Calculated properties

LaNb₂Ru₃ in P4/mmm was studied in HSE, where its unit cell volume equals 106.8 Å³, its number of atoms in the cell equals 6 and its volume per atom equals 17.80 Å³.
ZnO in P42/mnm was studied in LDA, where its unit cell volume (8 atoms) equals 95.08 Å³.
KTlInTaSe4 in I222 was studied in rev-vdW-DF2, where its unit cell volume equals 491.3 Å³ and its number of formula units Z equals 2.
Within r²SCAN, Li₂EuHfF₈ in I4̄ is found to have a unit cell volume (Z = 2) of 290.9 Å³ and a volume per atom of 12.12 Å³.
In2Al4N3Sb3 in P3m1 was studied in rVV10+SOC, where its unit cell volume (Z = 1) equals 236.2 Å³ and its volume per atom equals 19.68 Å³.
Within r²SCAN, RaAl2Sb2O7 in R32 is found to have a unit cell volume (hexagonal axes) of 639.4 Å³ and a number of atoms in the cell of 36.
WO₃ in Cc was studied in PBE0, where its unit cell volume (32 atoms) equals 536.6 Å³ and its volume per atom equals 16.77 Å³.
K₃TaO₄ in I4̄2m was studied in r²SCAN, where its unit cell volume equals 346.9 Å³, its number of atoms in the cell equals 16 and its volume per atom equals 21.68 Å³.
Within r²SCAN, zinc-blende HgSe in F4̄3m is found to have a unit cell volume of 237.5 Å³ and a number of atoms in the cell of 8.
La₂Sc₂Si₂O in I4/mmm was studied in r²SCAN, where its unit cell volume (Z = 2) equals 302.8 Å³.
Within r²SCAN+U, ZnMo₂O₄ in P1 is found to have a unit cell volume of 498.5 Å³ and a number of formula units Z of 6.
Within HSE, NaAlS2 in C2/c is found to have a unit cell volume of 362.9 Å³ and a number of atoms in the cell of 16.
In₃Ga₂B₂As₇ in R3m was studied in Hartree-Fock, where its unit cell volume (hexagonal axes, Z = 3) equals 983.2 Å³.
Within r²SCAN, Cs4IrS4 in C2/m (remark: not the ground state) is found to have a unit cell volume (18 atoms) of 648.1 Å³ and a volume per atom of 36.01 Å³.
Within SevenNet-0 (machine-learned potential), HfNb₂GeO₈ in Cm is found to have a unit cell volume of 360.7 Å³ and a number of formula units Z of 2.
GaSiO₃ in P3̄1m was studied in LAK, where its unit cell volume equals 116.6 Å³ and its number of atoms in the cell equals 10.
Within GGA-PBE, PdAu₃Cu in P3m1 is found to have a unit cell volume of 94.56 Å³ and a number of formula units Z of 1.
TiPtZn in P4/nmm was studied in HSE, where its unit cell volume equals 94.65 Å³ and its number of formula units Z equals 2.
Within PET-OMAD-S (machine-learned potential), In₂PSb in P3m1 is found to have a unit cell volume of 119.1 Å³, a number of formula units Z of 1 and a volume per atom of 29.77 Å³.
Mg₃SbAs in C2/m was studied in PET-OMAD-S (machine-learned potential), where its unit cell volume equals 468.5 Å³ and its number of formula units Z equals 4.
Ti₆W₅Rh in Immm was studied in GGA-PBEsol, where its unit cell volume equals 366.7 Å³ and its number of formula units Z equals 2.
Hf6AlGaN in F-43m was studied in PET-OMat-S (machine-learned potential), where its unit cell volume (Z = 4) equals 668.3 Å³.
Within r²SCAN+rVV10, Ga2AlAsSe3 in Cm is found to have a unit cell volume (14 atoms) of 337.5 Å³ and a volume per atom of 24.11 Å³.
Sn₂Ge₃Si₇ in Cm was studied in PET-MAD-S 1.6 (machine-learned potential), where its unit cell volume (Z = 2) equals 549.6 Å³.
Within r²SCAN+SOC, cubic GeTe is found to have a unit cell volume of 213.8 Å³ and a number of formula units Z of 4.
Au₆ZnCu₂ in P1̄ was studied in r²SCAN, where its unit cell volume equals 142.3 Å³, its number of atoms in the cell equals 9 and its volume per atom equals 15.81 Å³.
hexagonal close-packed Ba was studied in HSE, where its unit cell volume (2 atoms) equals 136.1 Å³.
scheelite ZrGeO₄ was studied in HSE, where its unit cell volume equals 249.5 Å³, its number of atoms in the cell equals 24 and its volume per atom equals 10.40 Å³.
Pb₅MgSe₃Te₃ in P3m1 was studied in HSE, where its unit cell volume equals 364.8 Å³, its number of atoms in the cell equals 12 and its volume per atom equals 30.40 Å³.
Within r²SCAN+rVV10, Ir₂AsO₅ in P2₁/c is found to have a unit cell volume of 667.5 Å³, a number of atoms in the cell of 64 and a volume per atom of 10.43 Å³.
Within r²SCAN, LiMgSc₈Cu₂Zn₄ in P2/m is found to have a unit cell volume of 302.1 Å³, a number of formula units Z of 1 and a volume per atom of 18.88 Å³.
Within vdW-DF3-opt2, Ca₂N in R3̄m is found to have a unit cell volume (hexagonal axes) of 208.3 Å³, a number of atoms in the cell of 9 and a volume per atom of 23.15 Å³.